DFT results

We ran DFT (r2SCAN) on hexagonal Hf₆NiAl₂ intermetallic (P6̄2m) and found that its lowest Γ-point phonon frequency excluding acoustic modes (imaginary reported as negative) is 95.00 1/cm.
When VOF (P21) is calculated with r2SCAN+U and HSE06 (remark: signs depend on the cell's orientation), the piezoelectric matrix element e14 (stress-charge form) is -0.05 C/m2, the piezoelectric matrix element e16 (stress-charge form) is -0.04 C/m2, the piezoelectric matrix element e21 (stress-charge form) is 0.01 C/m2, the piezoelectric matrix element e22 (stress-charge form) is -0.08 C/m2, the piezoelectric matrix element e23 (stress-charge form) is 0.08 C/m2 and the piezoelectric matrix element e25 (stress-charge form) is -0.02 C/m2.
We ran PET-OMat-S (machine-learned potential) on tetragonal PbMg₄Se₂Te₃ (I4̄m2) and found that its lowest Γ-point phonon frequency excluding acoustic modes (imaginary reported as negative) is 13.30 1/cm.
We ran r2SCAN+rVV10 on amorphous gallium-germanium-sulfur (16 at.% Ga, 50 at.% Ge and 34 at.% S) (remark: a learned potential made the glass; this method failed its lab check; its conductivities tend to be low) and found that its κ_AF at room temperature is 0.319 W/mK and its α(300 K) is 0.190 mm²/s.
We ran DFT-PBEsol on tetragonal Ni₅Pd₂Cu intermetallic (P4/mmm) (remark: the magnetic order is undecided) and found that its magnetization M is 0.44 μB/atom.
When the (010) surface of Ti5TaC5 (C2/m) (ending in Ti5TaC5 over Ti5TaC5) is calculated with DFT (r2SCAN), the vertical relaxation of surface tantalum (negative towards the centre of the slab) is -0.13 angstrom and the vertical relaxation of surface carbon (negative towards the centre of the slab) is 0.05 angstrom.
When the Al_Zr defect in monoclinic cesium actinium zirconium selenide Cs₂Ac₂ZrSe₆ (C2/m) is calculated with r2SCAN+rVV10 with HSE06 band edges, the (2+/3+) defect level above the top of the valence band is 0.28 eV, the (2+/3+) defect level below the bottom of the conduction band is 2.40 eV, the (+/2+) defect level above the top of the valence band is 0.49 eV, the (+/2+) defect level below the bottom of the conduction band is 2.20 eV, the (-/0) defect level above the top of the valence band is 1.11 eV and the (-/0) defect level below the bottom of the conduction band is 1.57 eV.
When tetragonal MoCrRh₂ intermetallic (I4/mmm) is calculated with DFT (r2SCAN), the DOS at the Fermi level is 0.88 per eV per atom.
We ran r2SCAN with HSE06 band edges on the Al_Na defect in monoclinic rubidium sodium aluminum fluoride Rb₂NaAl₆F₂₁ (C2) (at the allowed chemical potentials that minimize its formation energy) (remark: further charges may be stable; By its imaginary polar vibration the perfect crystal would distort at 0 K, and these numbers are for the undistorted form) and found that its defect formation enthalpy with the Fermi energy at midgap is -2.57 eV.
We ran DFT (r2SCAN) on tetragonal BaSc₄In₅ intermetallic (P4/mmm) and found that its Re(ε) at 633 nm is -2.3 and its imaginary permittivity ε″ at 633 nm is 19.
When monoclinic Li₂CuCo(PO₄)₂ (P2₁/m) is calculated with r2SCAN+U, the Cu 3d orbital occupancy per atom is 9.2, the occupied Cu 3d band center relative to the valence band maximum is -2.30 eV, the Co 3d orbital occupancy per atom is 7.2, the occupied Co 3d band center relative to the valence band maximum is -2.79 eV, the P 3p orbital occupancy per atom is 1.1 and the occupied P 3p band center relative to the valence band maximum is -6.40 eV.
When orthorhombic cesium mercury neptunium sulfide CsHgNpS₃ (Cmcm) is calculated with r2SCAN+rVV10, the J_s is 0.27 T.
We ran DFT (r2SCAN) on cubic SrVO3 (Pm-3m) and found that its B_0 is 198 GPa.
We ran DFT (r2SCAN) on Ca2Pd2Ag (C2/c) and found that its NN Pd–Pd separation is 2.68 angstrom, its nearest-neighbour Pd–Ag distance is 2.72 angstrom and its nearest-neighbour Ca–Pd distance is 2.96 angstrom.
We ran r2SCAN+rVV10 with HSE06 band edges on the Si_Al defect in chalcopyrite CuAlTe₂ and found that its (0/+) defect level above the top of the valence band is 1.23 eV, its (0/+) defect level below the bottom of the conduction band is 1.03 eV, its (-/0) defect level above the top of the valence band is 1.26 eV and its (-/0) defect level below the bottom of the conduction band is 1.00 eV.
We ran DFT (r2SCAN) on ZnGa8Al2 (C2/m) and found that its B_0 is 61 GPa.